Computed values

Calculations on Be4SO3 (P-43m) with r2SCAN meta-GGA yield a density of 2.807 g/cm³, a mean distance to the nearest neighbour of 1.752 Å, a lattice constant a of 4.095 Å, a mean distance from S to its 4 nearest neighbours of 1.944 Å and a mean distance from O to its 4 nearest neighbours of 1.724 Å.
With DD-RSH-CAM, we obtain for a B-on-Te substitution in α-GeTe (#160) a transition level above valence band (0/-1) of 0.00 eV, a transition level below conduction band (0/-1) of 0.56 eV, a transition level above valence band (-1/-2) of 0.00 eV, a transition level below conduction band (-1/-2) of 0.56 eV, a transition level above valence band (-2/-3) of 0.00 eV and a transition level below conduction band (-2/-3) of 0.56 eV.
With HSE06 hybrid DFT, we obtain for a neutral vacancy on the Nb sublattice in Sr3Nb2O7 (#139) (calculated in a cell of 24 atoms) a density of states within about 0.4 eV of the Fermi level of 0.276 states/eV per atom.
With r2SCAN meta-GGA, we obtain for BaAu9Sb2 (#166) a mean Bader charge (Ba) of 1.47 e, a mean Bader charge (Au) of -0.27 e and a mean Bader charge (Sb) of 0.49 e.
Calculations on SnTeSe (#12) with r²SCAN+rVV10 (remark: may be too low, without LO-TO splitting) yield a highest phonon frequency of 226 cm-1.
Calculations on the BaMg(CO3)2(10-14) surface (#166) (O termination above 2 O) with r2SCAN meta-GGA yield a surface energy of 0.44 J/m2.
With r2SCAN meta-GGA, we obtain for SrCaU2O8 (R-3m) an electron density of states mass of 14 m_e, an effective density of conduction states at 300 K of 1.3e+21 per cm³, a distance to the next conduction band of 0.00 eV, a hole mass of 2.1 m_e, a hole density of states mass of 6.9 m_e and an effective density of valence states at 300 K of 4.6e+20 per cm³.
With r2SCAN meta-GGA, we obtain for HfTiFe2 (#123) a nearest neighbours (Ti–Fe) of 2.58 Å and a nearest neighbours (Hf–Fe) of 2.68 Å.